lithium calcium silicate (I-42m, No. 121) by r²SCAN+rVV10 -> density 3.00 g/cm³, energy above competing phases -27 meV/atom, cohesive energy 5.66 eV/atom
PtK2As2 (Cmcm, No. 63) by r²SCAN+rVV10 -> density 5.15 g/cm³, energy above competing phases 8 meV/atom, cohesive energy 3.41 eV/atom
Co6LiGe4P2 (P6/mmm, No. 191) by DFT-PBE -> density 7.27 g/cm³, energy above competing phases 46 meV/atom, cohesive energy 4.49 eV/atom, states at Fermi level 0.31 per eV per atom
Cu2HfP2 (P-3m1, No. 164) by DFT-r2SCAN -> density 8.03 g/cm³, energy above competing phases -78 meV/atom, cohesive energy 4.90 eV/atom, states at Fermi level 0.10 per eV per atom
RhLaCsH5 (P4/nmm, No. 129) by DFT-r2SCAN -> density 4.71 g/cm³, energy above competing phases 33 meV/atom, cohesive energy 3.23 eV/atom
Os2BaO6 (P-31m, No. 162) by DFT-r2SCAN -> density 7.42 g/cm³, energy above competing phases 32 meV/atom, cohesive energy 5.59 eV/atom
LiMnNiSn (F-43m) by DFT-PBE -> density 6.65 g/cm³, cohesive energy 3.43 eV/atom, states at Fermi level 0.36 per eV per atom
Mo3Ti2Si3 (P1, No. 1) by r²SCAN+rVV10 -> density 6.77 g/cm³, cohesive energy 5.91 eV/atom, states at Fermi level 0.574 per eV per atom
VKCl3 (Pnma, No. 62) by r²SCAN+U+rVV10 -> density 2.67 g/cm³, energy above competing phases -13 meV/atom
Tl2Pd3Te2 (R-3m, No. 166) by DFT-r2SCAN -> density 9.94 g/cm³, energy above competing phases 28 meV/atom, cohesive energy 3.33 eV/atom, states at Fermi level 0.40 per eV per atom
SnRu2TeS2 (Pc) by DFT-PBE -> density 7.45 g/cm³, cohesive energy 4.58 eV/atom
inverse spinel magnesium gallate (Imma, No. 74), ISPIN = 1 by r²SCAN+U -> density 5.35 g/cm³ [experiment: MgGa2O4 (spinel, Fd-3m): density 5.298 g/cm³ (X-ray density)]
Na2Te (Fm-3m), +1.6% uniaxial strain along [110] by DFT-PBEsol -> density 3.013 g/cm³, mean distance to the nearest neighbour 3.130 Å, shortest distance from Te to its first shell of neighbours 3.130 Å, longest distance from Te to its first shell of neighbours 3.158 Å, mean transverse strain -0.395 % [experiment: unstrained Na2Te (Fm-3m): density 2.9 g/cm³]
RhCsAs (P4/nmm, No. 129) by r²SCAN+rVV10 -> density 5.20 g/cm³, cohesive energy 3.83 eV/atom
PdSeS (P212121, No. 19) by vdW-DF3-opt2 -> density 5.95 g/cm³, energy above competing phases 35 meV/atom, states at Fermi level 0.10 per eV per atom
Hg3Os (Pm-3m, No. 221) by DFT-r2SCAN -> density 17.70 g/cm³, energy above competing phases 767 meV/atom, cohesive energy 1.61 eV/atom, states at Fermi level 0.29 per eV per atom
Fe2CoSiN4 (Pmn21, No. 31) by DFT-r2SCAN -> density 4.95 g/cm³, energy above competing phases 76 meV/atom, cohesive energy 5.13 eV/atom
Al3Pt2K (P-3m1, No. 164) by DFT-r2SCAN -> density 6.67 g/cm³, cohesive energy 4.53 eV/atom, states at Fermi level 0.382 per eV per atom
Fe2LiP2 (P-4m2, No. 115) by DFT-r2SCAN -> density 3.46 g/cm³, cohesive energy 3.94 eV/atom, states at Fermi level 0.022 per eV per atom
vanadium antimonate (Cc, No. 9) by DFT-r2SCAN -> density 5.26 g/cm³, cohesive energy 5.14 eV/atom [experiment: VSbO4 (P42/mnm): density 5980 kg/m³]
potassium germanium chloride (P21/m, No. 11) by r²SCAN+rVV10 -> density 2.62 g/cm³, energy above competing phases -33 meV/atom, cohesive energy 3.33 eV/atom
Na5P3S10 (C2, No. 5) by r²SCAN+rVV10 -> density 2.09 g/cm³, energy above competing phases 29 meV/atom, cohesive energy 3.45 eV/atom
C2H2N2Se (Cmcm, No. 63) by r²SCAN+D4 -> density 2.38 g/cm³, energy above competing phases 368 meV/atom
Cs2Tl2Al3F13 (P4/mmm) by DFT-r2SCAN -> density 5.45 g/cm³, energy above competing phases 37 meV/atom, cohesive energy 4.72 eV/atom